{"compound": "PtAg2F6", "space_group": "R-3", "system": "[1-100]–[0001] shear strain: +2.25%", "method": "HSE06", "remark": "doubtful: it relaxed to a cell whose proportions differ from the given one's by over 8%", "theoretical Eg [eV]": 4.3}
{"compound": "Ga7Ni5Sc", "space_group": "Imm2", "method": "r2SCAN", "C44 [GPa]": 68.6, "C55 [GPa]": 62.4, "C66 [GPa]": 68.5}
{"compound": "Zn11PtY", "space_group": "C2/m", "method": "r2SCAN", "mean Bader basin volume V_Bader of Y [Å³]": 16.0, "mean Bader basin volume V_Bader of Pt [Å³]": 21.2, "mean Bader basin volume V_Bader of Zn [Å³]": 14.7}
{"compound": "AuSc6S4", "space_group": "Cmcm", "method": "r2SCAN", "real permittivity ε′ at 633 nm": -4.7, "imaginary permittivity ε″ at 633 nm": 11}